Compound & Symmetry & Case & Theory & Result \\
\hline
FeAl(BO3)2 & R-3 & - & HSE06 hybrid DFT & calculated E$_{gap}$ 3.80 eV \\
tetragonal Au$_{4}$Ag$_{4}$Ge & I4/mmm & - & r2SCAN meta-GGA & cell volume per atom 17.4 A^3/atom \\
KTlPb2Cl6 & R3 & - & DFT (PBEsol) & ΔE$_{f}$ -1.31 eV atom⁻¹ \\
trigonal ordered ZnSe$_{0.5}$S$_{0.5}$ & P3m1 & hole-type charge carriers & HSE06 + spin-orbit coupling & maximum PF/τ at 300 K with a Seebeck coefficient of at least 100 μV/K in magnitude 3.5 ×10¹⁰ W/(m K² s) \\
orthorhombic La$_{2}$Al$_{2}$Si & Cmcm & - & r2SCAN meta-GGA & stiffness matrix element C$_{11}$ 119 GPa; stiffness matrix element C$_{12}$ 31.5 GPa; stiffness matrix element C$_{13}$ 45.7 GPa; stiffness matrix element C$_{22}$ 145 GPa; stiffness matrix element C$_{23}$ 41.4 GPa; stiffness matrix element C$_{33}$ 115 GPa \\
Im-3m W(110) on Pnma GeS(100), fit 2 & - & - & r²SCAN+rVV10 & shortest nearest-neighbor distance across the interface 2.38 Å; interface dipole barrier 1.05 eV \\
monoclinic Li$_{3}$GaH$_{6}$ & P2$_{1}$/c & - & HSE06 hybrid DFT & calculated smallest direct gap 3.43 eV; calculated band gap including spin-orbit coupling 3.42 eV \\
La8CoPt2 & C2/m & - & r2SCAN meta-GGA & average net Bader charge per La atom 0.71 e; average net Bader charge per Co atom -1.59 e; average net Bader charge per Pt atom -2.06 e \\
MgNiSn3 & Cmmm & - & r2SCAN meta-GGA & imaginary dielectric function ε$_{2}$ (interband only) at 3 eV 17; imaginary dielectric function ε$_{2}$ (interband only) at 5 eV 5.5 \\
BaAu2In & R-3m & - & r2SCAN meta-GGA & imaginary dielectric function ε$_{2}$ (interband only) at 3 eV 6.0; imaginary dielectric function ε$_{2}$ (interband only) at 5 eV 4.8 \\
orthorhombic Rb$_{3}$AuSi$_{4}$ & Pmmn & - & r2SCAN meta-GGA & √⟨u²⟩ per Cartesian component for Rb at 0 K 0.060 Å; √⟨u²⟩ per Cartesian component for Au at 0 K 0.040 Å; √⟨u²⟩ per Cartesian component for Si at 0 K 0.060 Å \\
CaYAlO4 & I4mm & - & HSE06 hybrid DFT & calculated smallest direct gap 5.75 eV; calculated band gap including spin-orbit coupling 5.14 eV \\